First-principles data

zinc-blende ZnTe (110) on cubic Na2Se (111) by r²SCAN+rVV10 → work of separation 0.197 J/m2, d_min (film–substrate) 3.12 Å, interface dipole 0.269 eV
cubic CdTe (110) on tetragonal CuInS2 (110), fit 2 by r²SCAN+rVV10 → work of separation 0.366 J/m2, d_min (film–substrate) 2.61 Å, interface dipole -0.323 eV
Cmc21 WP2(010) on P6/mmm TaB2(0001), fit 3 by r²SCAN+rVV10 → work of separation 3.53 J/m2, d_min (film–substrate) 2.36 Å, contact potential Vc 0.0519 eV
tetragonal ScVO4 (101) on rhombohedral NaLuS2 (10-14) by r²SCAN+rVV10 → work of separation 0.739 J/m2, d_min (film–substrate) 2.24 Å, interface dipole -0.917 eV
hexagonal TaSi2 (10-10) on tetragonal Hf5Te4 (100) by r²SCAN+rVV10 → work of separation 1.47 J/m2, d_min (film–substrate) 2.61 Å, contact potential Vc 0.393 eV
cubic CaS (100) on monoclinic TaON (111) by r²SCAN+rVV10 → work of separation 0.724 J/m2, d_min (film–substrate) 2.27 Å, interface dipole -0.575 eV
R-3 CaMgC2O6(10-14) on I-42d CuBSe2(110) by r²SCAN+rVV10 → work of separation 0.504 J/m2, d_min (film–substrate) 1.47 Å, interface dipole -0.886 eV
Imm2 Cu2SnTe3(010) on P42/mmc PtS(100) by r²SCAN+rVV10 (remark: this method failed a lab check: work of separation) → work of separation 1.01 J/m2
cubic CdF2 (111) on rhombohedral RbHoS2 (11-20) by r²SCAN+rVV10 → work of separation 1.19 J/m2, d_min (film–substrate) 2.17 Å, interface dipole 0.159 eV
orthorhombic SrRuO3 (010) on orthorhombic SiS2 (010) by r²SCAN+rVV10 (remark: this method failed a lab check: work of separation) → work of separation 0.831 J/m2
cubic LaMg2 (110) on fcc Cu (111), fit 2 by r²SCAN+rVV10 → work of separation 2.40 J/m2, d_min (film–substrate) 2.57 Å, contact potential Vc -1.78 eV
tetragonal InGaSb2 (100) [zincblende (110)] on cubic GaSb (110) by r²SCAN+rVV10 → work of separation 1.31 J/m2, d_min (film–substrate) 2.63 Å, interface dipole 0.0240 eV